FeSr6N5 (space group P63/mcm)
functional: DFT-r2SCAN
bulk elastic modulus: 68 GPa